Simulation summary

1. Sr2AuSb2 (C2/m): r2SCAN+rVV10 nearest neighbours (Au–Sb) 2.69 Å, nearest neighbours (Sr–Sb) 3.30 Å
2. PuMgAsN (No. 166): r²SCAN nearest neighbours (Pu–N) 2.19 Å, nearest neighbours (Mg–As) 2.51 Å